Compound  Symmetry  Theory  Result
WMo3TeS7  Pm  LDA  unit cell volume (12 atoms) 219.1 Å³; volume per atom 18.26 Å³
Ge3MoO8  C2/m, no. 12  r²SCAN  unit cell volume 236.4 Å³; number of formula units Z 2
MoSnS2Te2  C2  HSE  unit cell volume 495.4 Å³; number of atoms in the cell 12
C4H8N2O2Se  P-1, no. 2  r2SCAN+D4  unit cell volume 330.0 Å³; number of atoms in the cell 34; volume per atom 9.706 Å³
CdNpI6  P-31m  r2SCAN+rVV10  unit cell volume 330.5 Å³; number of formula units Z 1
SbAlO3  R3m, no. 160  GGA-PBEsol  unit cell volume (hexagonal axes) 168.3 Å³; number of atoms in the cell 15
Ca4AsSbO  I4mm, no. 107  r²SCAN  unit cell volume 340.2 Å³; number of atoms in the cell 14
CaIr2Si2  I4/mmm, no. 139  r²SCAN  unit cell volume (10 atoms) 166.7 Å³; volume per atom 16.67 Å³
α-NiS  P63/mmc  OFR2  unit cell volume (Z = 2) 52.04 Å³
Zr8Cr  I4/mmm, no. 139  GGA-PBEsol  unit cell volume (Z = 2) 373.8 Å³
Cs2HgSnTe4  I-42m, no. 121  r²SCAN  unit cell volume 649.9 Å³; number of formula units Z 2; volume per atom 40.62 Å³
germanium carbide (GeC)  Pm, no. 6  r²SCAN  unit cell volume 150.4 Å³; number of atoms in the cell 12
Ta2W2C3N  Fmm2, no. 42  GGA-PBE  unit cell volume 349.0 Å³; number of formula units Z 4
scandium nitride (ScN)  P6_3/mmc, no. 194  BLYP  unit cell volume 55.93 Å³; number of atoms in the cell 4
Ca2AsCl  P3m1  GGA-PBE  unit cell volume (Z = 1) 120.2 Å³; volume per atom 30.05 Å³
AlScIrPt  F-43m, no. 216  LDA  unit cell volume (16 atoms) 238.4 Å³